vdW-DF3-opt1 predicts that GeNH6F (space group R3m) has a cell volume (hexagonal axes) of 273.3 Å³ and a number of atoms in the cell of 27.

SevenNet-0 (machine-learned potential) predicts that Sr2NiCuP2 (space group Amm2) has a volume of the conventional unit cell of 246.5 Å³ and a number of atoms in the cell of 12.

DFT-PBEsol gives La4Sc2O9 (space group Cm) a unit-cell volume of 473.2 Å³, a number of atoms in the cell of 30 and a volume per atom of 15.77 Å³.

revPBE gives CaF2-type PtAl2 a unit cell volume of 213.9 Å³ and a number of atoms in the cell of 12.

DFT-r2SCAN predicts that Y4ScAs5 (space group I4/m) has a unit cell volume of 478.0 Å³ and a number of formula units Z of 2.

DFT-PBEsol predicts that Mn2FeCo3Si6 (space group C2/m) has a cell volume V (Z = 2) of 248.6 Å³ and a volume per atom of 10.36 Å³.

r2SCAN+rVV10 predicts that Pt5Pd (space group P4/mmm) has a unit-cell volume of 90.15 Å³ and a number of formula units Z of 1.

DFT-r2SCAN predicts that PbCdSe2 (space group R3m) has a conventional cell volume (hexagonal axes, Z = 6) of 804.9 Å³.